Calculated properties

NbVCu2Si4 (space group P4mm) | DFT (r2SCAN) | rigidity modulus: 115 GPa | tensile modulus: 281 GPa | negative ratio of transverse to axial strain: 0.23 | ρ: 6.01 g cm⁻³ | hydrostatic bulk modulus: 170 GPa | Ranganathan–Ostoja-Starzewski anisotropy index: 0.21
cubic KWO₃ (space group Pm3̄m, #221), V_O[0] center | DFT (r2SCAN) | vacancy-induced Δμ_tot: 0.00 μB
tetragonal NbIr₅Al₄ (space group P4/mmm, #123) | DFT (r2SCAN) | D(EF): 0.18 per eV per atom
tetragonal La₂CoPtC (space group P4/mmm, #123) | DFT (r2SCAN) | total DOS at the Fermi energy calculated with SOC: 0.45 per eV per atom | cohesive energy with SOC: 5.57 eV atom⁻¹
orthorhombic K₂PdVSe₄ (space group Fddd, #70) | r2SCAN+rVV10 | width of the hyperbolic region: 0.00 eV | interband ε2 averaged over 800–2500 nm: 4.4
orthorhombic CaLaIr (space group Pnma, #62) | DFT (r2SCAN) | 5d orbital population per La atom (occupied states): 2.6 | occupied La 5d band center relative to the Fermi level: -2.27 eV | 4f orbital population per La atom (occupied states): 0.2 | occupied La 4f band center relative to the Fermi level: -2.15 eV | 5d orbital population per Ir atom (occupied states): 8.2 | occupied Ir 5d band center relative to the Fermi level: -2.36 eV
GaIn3As3Sb (space group P3m1) | DFT (r2SCAN) | heat of formation: -0.30 eV atom⁻¹
MoCo2Pt (space group I-4m2) | DFT (r2SCAN) | volume magnetization μ0M: 0.62 T | spin polarization P at the Fermi energy: 24 %
monoclinic Mn₄Se₅S (space group C2/m, #12) | DFT (r2SCAN) | volume magnetization μ0M: 0.89 T | spin polarization P at the Fermi energy: 100 %
monoclinic SrZr(AsO₄)₂ (space group C2/m, #12) | DFT (r2SCAN) | hole effective mass along the b axis: 1.9 m_e | effective mass of holes at 15° to the c-axis: 13 m_e
rhombohedral Ta₂AuC (space group R3̄m, #166) | DFT (r2SCAN) | width of the hyperbolic region: 0.00 eV | interband ε2 averaged over 800–2500 nm: 22
orthorhombic LiAgNiF₄ (space group Imma, #74) | r2SCAN+U | principal EFG component Vzz at the Li site: 0.21 ×10²¹ V/m² | EFG asymmetry (Li): 0.37 | absolute value of the nuclear quadrupole coupling constant of lithium: 0.204 MHz | maximum lithium nuclear quadrupole resonance (NQR) frequency: 0.104 MHz | principal EFG component Vzz at the Ag site: 6.72 ×10²¹ V/m² | EFG asymmetry (Ag): 0.04